Calculations on K6HgS4 in P63mc with DFT-HSE06 yield a computed lowest direct bandgap of 2.66 eV, a bandgap calculated with spin–orbit coupling (SOC) of 2.65 eV and a computed E_g^dir (with SOC) of 2.65 eV.